Simulation summary

LDA run on LaY (P-6m2) finished: unit cell volume (Z = 1) = 62.56 Å³
MACE-MPA-0 (machine-learned potential) run on SrTi2ZrO6 (P4/mmm) finished: cell volume = 118.2 Å³, number of atoms in the cell = 10, volume per atom = 11.82 Å³
PBEsol run on Ga2Al2N3Sb (Cmm2) finished: unit cell volume = 232.1 Å³, number of atoms in the cell = 16
rVV10 run on ScSb3Se4TeS (Pm) finished: cell volume V = 279.0 Å³, number of atoms in the cell = 10
SevenNet-l3i5 (machine-learned potential) run on Rb2AgAlBr6 (Fm-3m) finished: unit-cell volume = 1269 Å³, number of atoms in the cell = 40
CHGNet 0.3.0 (machine-learned potential) run on Cr3SnN (R-3m) finished: cell volume (hexagonal axes) = 182.1 Å³, number of atoms in the cell = 15
r2SCAN run on Ba6Ru2N6O (R-3) finished: unit-cell volume (hexagonal axes, Z = 3) = 971.9 Å³
r2SCAN+U+rVV10 run on Na2Fe2Cl7 (P21) finished: unit-cell volume (22 atoms) = 585.6 Å³
PET-OMat-S (machine-learned potential) run on Mg2Cd4S4TeSe (Cm) finished: unit cell volume (24 atoms) = 655.5 Å³, volume per atom = 27.31 Å³
r2SCAN+rVV10 run on RbUTeSe (R3m) finished: unit cell volume (hexagonal axes, 12 atoms) = 428.0 Å³
r2SCAN run on Pd2B2O5 (Pmma) finished: unit-cell volume (Z = 2) = 264.6 Å³
HSE06 run on Sr4SiGeO8 (Pc) finished: cell volume V = 407.9 Å³, number of formula units Z = 2